Simulation summary

| crystal | space group | functional | result |
|---|---|---|---|
| Ti₁₀Ge₇ | P3̄1m | r2SCAN meta-GGA | unit cell volume 271.0 Å³; number of atoms in the cell 17; volume per atom 15.94 Å³ |
| CrCu₁₆Ca₁₅O₃₂ | C2/m | r2SCAN+U | unit cell volume 1499 Å³; number of atoms in the cell 128 |
| ordered K₁.₂₅Li₀.₇₅O | P4̄3m | HSE06 hybrid DFT | unit cell volume 214.5 Å³; number of atoms in the cell 12; volume per atom 17.88 Å³ |
| AgMo | Cmmm | r2SCAN meta-GGA | unit cell volume 64.67 Å³; number of atoms in the cell 4 |
| Sn4S3O3 | Cm | rVV10 | unit cell volume (Z = 2) 429.4 Å³; volume per atom 21.47 Å³ |
| monoclinic NbAlO₄ | - | r2SCAN meta-GGA | unit cell volume 281.8 Å³; number of formula units Z 4; volume per atom 11.74 Å³ |
| ZnPb4S2Se3 | I-4m2 | DFT (PBEsol) | unit cell volume (Z = 2) 654.0 Å³ |
| C₂H₈FN₄O₄P | Cc | HSE06+D3 | unit cell volume (Z = 4) 737.2 Å³ |
| As₃S₃O₂ | I4/mmm | rVV10 | unit cell volume 544.9 Å³; number of atoms in the cell 32; volume per atom 17.03 Å³ |
| La₃BaTe₄ | R3̄m | r2SCAN+rVV10 | unit cell volume (hexagonal axes, Z = 3) 855.8 Å³; volume per atom 35.66 Å³ |
| demicheleite-(I) (BiSI) | Pnma | r2SCAN+rVV10 | unit cell volume 372.0 Å³; number of atoms in the cell 12; volume per atom 31.00 Å³ |
| tetragonal chalcocite (Cu₂S) | - | r2SCAN meta-GGA | unit cell volume (12 atoms) 174.7 Å³ |
| InScY₂N₄ | I4̄m2 | MACE-MPA-0 (machine-learned potential) | unit cell volume 216.1 Å³; number of atoms in the cell 16 |
| ordered AlP₀.₅As₀.₅ | P4̄m2 | r2SCAN meta-GGA | unit cell volume 86.72 Å³; number of atoms in the cell 4 |
| InCuAu₂ | Pmmn | r2SCAN meta-GGA | unit cell volume 136.4 Å³; number of formula units Z 2 |
| Tb₂CH₂ | P3̄m1 | DFT (PBE) | unit cell volume 71.45 Å³; number of formula units Z 1 |